The (010) surface of Ba2Al3Si (space group Pmm2) was studied in DFT-r2SCAN, where its work function equals 2.42 eV.

Within DFT-PBEsol, the (11-20) rhombohedral Pt₃Cu₄Al surface (space group R3m) (5.4 Å film) is found to have a work function of 4.77 eV.

Within DFT-PBEsol, the (100) surface of Ca5Sm2Rh (space group P21/m) is found to have a work function of 2.81 eV.

Within DFT-r2SCAN, the (212) surface of Hf2Ni2Sn (space group P42/mnm) (no spin) is found to have a work function of 4.14 eV.

The (10-14) surface of Bi10Te3 (space group R-3m) was studied in DFT-r2SCAN, where its work function equals 4.10 eV.

Within DFT-PBEsol, the (100) tetragonal FeCoSn₄ surface (space group I422) (6.3 Å film) is found to have a work function of 4.18 eV.

the (100) monoclinic MgNi₆In₅ surface (space group C2/m) (6.5 Å film) was studied in DFT-HSE06, where its work function equals 4.51 eV.

Within DFT-r2SCAN, the (20-1) surface of Ca3Zn4In2 (space group C2/m) (ending in half a plane of Ca over Zn) is found to have a work function of 2.80 eV.

Within optB88-vdW, the (0001) rhombohedral Pd₃AuSb₈ surface (space group R-3) (3.8 Å film) is found to have a work function of 4.48 eV.

The (100) surface of C15 LuRh2 (space group Fd-3m) (ending in 2 Rh over Lu) was studied in DFT-r2SCAN, where its work function equals 4.39 eV.

The (001) surface of ScRhGe (space group Pnma) (ending in Sc over Ge) was studied in DFT-r2SCAN, where its work function equals 3.04 eV.

the (100) tetragonal Sr₃YMg₄ surface (space group P4/mmm) (terminated by Sr₃Y over 4 Mg) was studied in DFT-r2SCAN, where its work function equals 2.70 eV.

Within DFT-r2SCAN, the (123) tetragonal Sn₄Sb surface (space group I4₁/a) is found to have a work function of 4.25 eV.

the (110) cubic YRhSb surface (space group F-43m) (4.6 Å film) was studied in DFT-r2SCAN, where its work function equals 3.36 eV.

The (010) surface of Fe5CoGe6 (space group P2/m) (ending in half a plane of Ge over Fe5CoGe2) was studied in DFT-r2SCAN, where its work function equals 4.94 eV.

the (107) orthorhombic La₃Mg₄Si₄ surface (space group Immm) was studied in DFT-r2SCAN, where its work function equals 3.50 eV.